{"compound": "a-Hf₁₀.₇Ta₉Sr₇.₉Si₆.₉O₆₅.₅", "method": "r²SCAN+rVV10", "remark": "a learned potential made the glass", "dens. [g cm⁻³]": 6.454, "E-modulus [GPa]": 79.649, "mean number of nearest neighbours around a cation": 5.831, "mean bond length [Å]": 2.147, "formation energy E_f [eV per atom]": -3.333}
{"compound": "Ag₂Al₂Au₅", "space_group": "C2/m", "method": "r2SCAN meta-GGA", "Im ε_inter at ħω = 0.5 eV": 74, "Im ε_inter at ħω = 0.75 eV": 69, "Im ε_inter at ħω = 1 eV": 48, "Im ε_inter at ħω = 1.25 eV": 30, "Im ε_inter at ħω = 1.5 eV": 21, "Im ε_inter at ħω = 2 eV": 14}